Simulation summary

| Compound | Space group | Functional | Remark | Result |
|---|---|---|---|---|
| CsMn2P2 | I4/mmm | GGA-PBEsol | other calculations of this phase find no net moment | net magnetic moment 3.62 μB/formula unit |
| MoMn<sub>2</sub>B<sub>4</sub> (molybdenum manganese boride) | Immm, No. 71 | GGA-PBE | - | net magnetic moment 3.46 μB/formula unit |
| Fe<sub>12</sub>Si<sub>3</sub>Ge | Pm-3m, No. 221 | TM | another spin order may be lower | magnetic moment 19.85 μB/formula unit |
| SrCoAs<sub>2</sub>O<sub>7</sub> | P2<sub>1</sub>/c, No. 14 | r²SCAN+U | the magnetic order is undecided | total magnetization per formula unit 0.00 μ_B |
| Cu3CoO6 | R-3 | r²SCAN+U | - | magnetic moment 2.0 μB per formula unit |
| FeNi8 | I4/mmm | r²SCAN | - | magnetic moment 8.62 μB per formula unit |
| Li<sub>2</sub>BeH<sub>4</sub> (lithium beryllium hydride) | I-42d, No. 122 | GGA-PBE | - | net magnetic moment 0.00 μB per formula unit |
| LiBe<sub>2</sub>H<sub>3</sub>(BH<sub>4</sub>)<sub>2</sub> | I-4, No. 82 | r²SCAN | - | magnetic moment per formula unit 0.00 μB |
| TiReS<sub>2</sub>Te<sub>2</sub> | P-6m2, No. 187 | MS2 | another spin order may be lower | magnetic moment 0.65 μB/formula unit |
| Ba16YZr7O32 | P4/mmm | r²SCAN0 | the magnetic order is undecided | net magnetic moment 1.00 μB per formula unit |
| rock-salt RbF | - | r²SCAN | - | total magnetization per formula unit 0.00 μ_B |
| SrMn2H6 | P6/mmm | HSE06 | other calculations of this phase find no net moment | total spin moment per formula unit 7.72 μB |
| Mn<sub>5</sub>CuSe<sub>6</sub> (manganese copper selenide) | R-3, No. 148 | rSCAN | not the ground state | net magnetic moment 23.77 μB per formula unit |
| Ti<sub>4</sub>H<sub>5</sub> (titanium hydride) | P-42m, No. 111 | r²SCAN | - | total magnetic moment 0.00 μB/formula unit |
| Fe-Ir compound Fe<sub>13</sub>Ir<sub>3</sub> | P4/mmm, No. 123 | r²SCAN+rVV10 | - | magnetic moment per formula unit 38.57 μB |
| W-Ni-Rh compound WNi<sub>2</sub>Rh<sub>2</sub> | C2/m, No. 12 | r²SCAN | - | magnetic moment 1.15 μB/formula unit |